Simulation summary

Ru₃Co (P6₃/mmc) | r²SCAN | Neel temperature 81 K | TMF 153 K | asymptotic Curie temperature -224 K
Ti₂Y₂O₇ (C2/m) | r²SCAN | me* 8.10 m₀
SnZn₂PtSr (Imm2) | r²SCAN | bulk modulus 66 GPa
FrAs₄O₆I (P6/mmm) | r2SCAN+rVV10 | n(I 5p) per atom summed over filled states 5.5 | iodine 5p band centre (filled states only, valence band top at zero) -1.39 eV
Ga₂PtY₅ (Pbam) | r²SCAN | plasma frequency 1.90 eV | rms band velocity at the Fermi level 2.41 ×10⁵ m/s | λ × ρ0 34.8 ×10⁻¹⁶ Ω m² | lowest Drude plasma frequency 1.25 eV | ωp,max 2.35 eV | ρ0λ along the best axis 24.9 ×10⁻¹⁶ Ω m²
GaInMn₆Zr₂Hf₂ (P3̄m1) | r²SCAN | bulk modulus 91 GPa
K₂CsBO₃ (Pmmn) | r²SCAN | ΔEf -2.09 eV per atom
Zr4Pd2O (Fd-3m) | GGA-PBEsol | density ρ 8.31 g/cm³ | E_compound − E_competing phases 4 meV/atom | density of states at the Fermi level 1.10 per eV per atom
YIn3Te4 (R-3m) | r2SCAN+rVV10 (remark: metallic, and in good metals electrons carry most of the heat) | ratio of bulk modulus to shear modulus 2.21 | longitudinal sound velocity 3.10 km/s | transverse wave speed cT 1.65 km/s | mean sound velocity vm 1.84 km/s | Debye temp. 173 K | minimum lattice thermal conductivity 0.36 W/mK
CsCmGeS₄ (P2₁2₁2₁) | r2SCAN+rVV10 | avg. Bader vol. (Cs) 38.5 Å3 | mean Bader volume per curium atom 19.6 Å3 | avg. Bader vol. (Ge) 12.1 Å3 | avg. Bader vol. (S) 30.8 Å3
Mo₂ZrO₈ (C2/m) | RS-DDH | calculated band gap 4.85 eV
AlCoMn₂ (F4̄3m), +1% uniaxial strain along [001], other dimensions held | r²SCAN | calculated band gap 0.00 eV
IrO₂(110) contact to 1L-PtSe₂ | r2SCAN+rVV10 | work of adhesion W_adh for rigid separation 1.078 J m⁻² | vertical distance between the monolayer and the surface 1.611 Å | contact work function 6.049 eV | vacuum level with the sheet relative to that without it -1.187 eV
In2Te5(I) (Cc) | r2SCAN+rVV10 and r2SCAN | largest thickness-shear coupling k² 18.2 % | largest thin-film piezoelectric coefficient e31,f 1.32 C/m2 | highest figure of merit for piezoelectric energy harvesting 5.8 GPa
a-Sb₅₀Te₅₀ | r2SCAN+rVV10 (remark: a learned potential made the glass) | density ρ 5.91 g/cm³
(0001) Ga₃InAg₃ surface (P6₃/mmc), 7.1 Å film | GGA-PBEsol | surface energy 0.58 J m⁻²